First-principles data

1. Bi17W3O34 [P1]: r2SCAN+U unit cell volume 873.7 Å³, number of formula units Z 1
2. CCdN₂ [R-3m]: DFT-r2SCAN unit cell volume (hexagonal axes, Z = 3) 159.7 Å³, volume per atom 13.31 Å³
3. Ge₃Pb₂Si [Cm]: PET-OMAD-S (machine-learned potential) volume of the unit cell 332.1 Å³, number of formula units Z 2, volume per atom 27.67 Å³
4. Pt₂Se₃Te [P2/m]: PBE+D3(BJ) unit cell volume 250.9 Å³, number of formula units Z 2
5. Al₄BaCaSe₄Te₄ [C222]: DFT (LDA) cell volume 798.4 Å³, number of formula units Z 2
6. Al₉Pt₂Sr [P6/mmm]: DFT-r2SCAN cell volume (12 atoms) 230.7 Å³
7. ScInSi2O7 [C2]: MACE-MPA-0 (machine-learned potential) unit cell volume (Z = 2) 268.1 Å³
8. fluorite-type AuGa₂: RPBE+D3 unit cell volume 233.1 Å³, number of formula units Z 4